DFT results

We ran r2SCAN+rVV10 on Rb₂FeGaSe₄ (Fddd, No. 70) and found that its total spin moment is 0.00 μB/formula unit. When PbSe₂ (I4/mcm, No. 140) is calculated with r²SCAN, the total spin moment is 0.00 μB/formula unit. We ran r2SCAN+rVV10 on PaTe2Cl2 (C2/m) and found that its total spin moment is 0.00 μB/formula unit. We ran r2SCAN+rVV10 on Hg₄Te₃Se (P-4m2, No. 115) and found that its total spin moment is 0.00 μB/formula unit. We ran r²SCAN on cubic BaOsO₃ and found that its total spin moment is 0.00 μB/formula unit. We ran r2SCAN+U on NiCoP₄O₁₂ (C2/c, No. 15) and found that its total spin moment is 0.00 μB/formula unit. When Ca₄NpN₅ (I4/m, No. 87) is calculated with r²SCAN, the total spin moment is 0.00 μB/formula unit. When Fe3Te4 (C2/m) is calculated with r²SCAN (remark: the magnetic order is undecided), the total spin moment is 0.00 μB/formula unit. When Ga₂FeAsS₃ (Cm, No. 8) is calculated with PBEsol (remark: not the ground state), the total spin moment is 3.80 μB/formula unit. When Ba₂V₃O₉ (P2₁, No. 4) is calculated with r²SCAN, the total spin moment is 0.00 μB/formula unit. We ran r²SCAN on Ta₃V₃Sn₂ (Pmm2, No. 25) and found that its total spin moment is 0.00 μB/formula unit. We ran r²SCAN on FeGa₂N₃ (Cmc2₁, No. 36) and found that its total spin moment is 0.00 μB/formula unit. When CsFe₂SiAs (I4mm, No. 107) is calculated with PBEsol (remark: another spin order may be lower), the total spin moment is 2.35 μB/formula unit. We ran rev-vdW-DF2+SOC on MnFeSe₂ (P-4m2, No. 115) (remark: other calculations of this phase find no net moment) and found that its total spin moment is 2.97 μB/formula unit. We ran PW91 on Ni3Ga (Pm-3m) and found that its total spin moment is 0.8 μB/formula unit. We ran r²SCAN on FeRuO₄ (Cmmm, No. 65) and found that its total spin moment is 2.13 μB/formula unit. We ran r²SCAN on Ba₂Ag(PO₄)₂ (C2/m, No. 12) and found that its total spin moment is 0.00 μB/formula unit. When MnFeNi2 (Pmm2) is calculated with PBEsol (remark: another spin order may be lower), the total spin moment is 4.83 μB/formula unit. When TlSr₁₆Bi₈Sc₆RhO₄₈ (P-1, No. 2) is calculated with r2SCANh, the total spin moment is 0.00 μB/formula unit. We ran r²SCAN on RbKCu₂H₄ (Imm2, No. 44) and found that its total spin moment is 0.00 μB/formula unit. We ran r2SCAN+rVV10 on CoSiTe₄ (P2₁, No. 4) and found that its total spin moment is 0.00 μB/formula unit. When B2 TiCo (Pm-3m) is calculated with B3LYP, the total spin moment is 0.9 μB/formula unit. When Li2S (Pnma) is calculated with r2SCAN+rVV10, the total spin moment is 0.00 μB/formula unit. When HoScO₂Br₂ (Pmmn, No. 59) is calculated with r2SCAN+rVV10 (remark: 4f moments left out), the total spin moment is 0.00 μB/formula unit. When ScAlN₂ (Pmc2₁, No. 26) is calculated with r²SCAN, the total spin moment is 0.00 μB/formula unit. We ran r2SCAN+rVV10 on Nb₃TeCl₇ (P3m1, No. 156) and found that its total spin moment is 0.00 μB/formula unit. When TiCo5As (P4/mmm) is calculated with PBEsol (remark: another spin order may be lower), the total spin moment is 3.10 μB/formula unit. We ran r2SCAN+U+rVV10 on SnV₂O₅ (C2/c, No. 15) and found that its total spin moment is 0.00 μB/formula unit. When CaZnO2 (R-3m) is calculated with HSE06, the total spin moment is 0.00 μB/formula unit. When NbRuCoGa (F-43m, No. 216) is calculated with AM05+SOC (remark: other calculations of this phase find no net moment), the total spin moment is 0.98 μB/formula unit. When Yb(HF)(BF₄)₂F (P2₁/m, No. 11) is calculated with r²SCAN, the total spin moment is 1.00 μB/formula unit. We ran r²SCAN on CoPd₂Ni (P3m1, No. 156) (remark: another spin order may be lower) and found that its total spin moment is 3.35 μB/formula unit.